{"formula": "magnesium-doped CuAlO2 with a dopant concentration of 10^20.66 cm⁻³, annealed at 775 °C after growth at 1100 °C, an anion share of 0.6, a copper share of 1 and a hydrogen partial pressure of 10^−4 bar", "xc": "Our DFT code (r2SCAN)", "remark": "hydrogen from H2 or its compound with the anion, whichever gives it the lower chemical potential; in holes, at the solubility limit", "log10 of the doping limit per cubic centimeter": 20.66}
{"formula": "GaP with 20% GaAs, doped with 10^16.5 cm⁻³ Hg, grown at 725 °C with anion share 0.5 and 10^−1.5 bar of hydrogen, annealed at 375 °C", "xc": "HSE (33% exact exchange) defect energies in mass action", "remark": "in holes, at the solubility limit", "log10 of the doping limit per cubic centimeter": 16.39}
{"formula": "BAs, doped with 10^18 cm⁻³ Si, grown at 900 °C with anion share 0.7", "xc": "Our DFT code (r2SCAN)", "remark": "in holes, at the solubility limit", "log10 of the doping limit per cubic centimeter": 19.17}
{"formula": "SiGe grown at 600 °C with 45% Ge and Ga doping of 10^20.22 cm⁻³", "xc": "Our DFT code (r2SCAN)", "remark": "in holes, at the solubility limit", "log10 of the doping limit per cubic centimeter": 20.27}
{"formula": "SnS (dopant: Tl, doping density: 10^17.7/cm³, growth: 360 °C at anion share 1)", "xc": "HSE (33% exact exchange) defect energies in mass action", "remark": "in holes, at the solubility limit", "log10 of the doping limit per cubic centimeter": 19.22}
{"formula": "GaAs (dopant: Be, doping density: 10^18.1/cm³, growth: 675 °C at anion share 0.8)", "xc": "VASP (PBEsol)", "remark": "in holes, at the solubility limit", "log10 of the doping limit per cubic centimeter": 20.62}
{"formula": "GaSe:Zn,Te ([Zn] = 10^17.9 cm⁻³, [Te] = 10^20.7 cm⁻³) grown at 900 °C with anion share 0.7", "xc": "VASP (PBEsol with hybrid band edges)", "remark": "in holes, at the solubility limit", "log10 of the doping limit per cubic centimeter": 15.42}
{"formula": "CdTe (dopant: P, doping density: 10^18.3/cm³, growth: 1000 °C at anion share 0.2)", "xc": "HSE (33% exact exchange) defect energies in mass action", "remark": "in holes, at the solubility limit", "log10 of the doping limit per cubic centimeter": 18.77}
{"formula": "InAs–GaAs alloy (47% GaAs) doped with Be to 10^18.8 cm⁻³, grown at 900 °C, anion share 1 and a hydrogen partial pressure of 10^−1 bar, with a post-growth anneal at 400 °C", "xc": "VASP (PBEsol)", "remark": "in holes, at the solubility limit", "log10 of the doping limit per cubic centimeter": 20.30}
{"formula": "MoS2 doped with tantalum (10^18.5 cm⁻³) and oxygen (10^16.6 cm⁻³) and annealed at 600 °C following growth at 1100 °C in 10^−4 bar of hydrogen with anion share 1", "xc": "Our DFT code (r2SCAN)", "remark": "hydrogen from H2 or its compound with the anion, whichever gives it the lower chemical potential; in holes, at the solubility limit", "log10 of the doping limit per cubic centimeter": 20.65}
{"formula": "SnO:Na,Pb ([Na] = 10^19.56 cm⁻³, [Pb] = 10^19.4 cm⁻³) grown at 300 °C with anion share 1", "xc": "VASP (PBEsol)", "remark": "in holes, at the solubility limit", "log10 of the doping limit per cubic centimeter": 19.35}
{"formula": "BAs with 15% BP, doped with 10^18.82 cm⁻³ Be, grown at 900 °C with anion share 0.5", "xc": "VASP (PBEsol)", "remark": "in holes, at the solubility limit", "log10 of the doping limit per cubic centimeter": 19.77}